DFT results

| Crystal | Symmetry | Theory | Remark | net magnetic moment per f.u. [μ_B] |
|---|---|---|---|---|
| Ta2CrFeRu2 | C2/m | LDA (VWN) | another spin order may be lower | 1.10 |
| Pb2InTaO6 | P2_1/c | DFT-r2SCAN | - | 0.00 |
| ZrTiCrN3 | P3m1 | DFT (LDA) | not the ground state | 1.78 |
| YCd4O(BO3)3 | Cm | DFT-r2SCAN | - | 0.00 |
| padmaite (BiPdSe) | - | r2SCAN+rVV10 | - | 0.00 |
| HfVS4 | P2/m | DFT-PBE | - | 1.02 |
| YIr3 | R-3m | DFT-r2SCAN | - | 0.00 |
| ZrVS2Te2 | P3m1 | PBE+D3(BJ) | - | 0.27 |
| Sr2MgC6O6N6 | R-3 | DFT-HSE06 | - | 0.00 |
| RbBr2Cl | Pmc21 | r2SCAN+rVV10 | - | 0.00 |
| Ir8As8Te3Se5 | R3 | r2SCAN+rVV10 | - | 0.00 |
| Sc6Cu2Au | Immm | DFT-r2SCAN | - | 0.60 |
| Hg7Cd4 | P-6m2 | r2SCAN+rVV10 | - | 0.00 |
| Mn3Ga2Al2 | Cmmm | DFT-r2SCAN | - | 3.26 |
| Fe4PdPt4 | I4/mmm | HISS | doubtful: the cells may be in different spin or electronic states, so their differences needn't come from the stated change; another spin order may be lower | 15.99 |
| alpha-Na2IrO3 | - | B3LYP | - | 1.00 |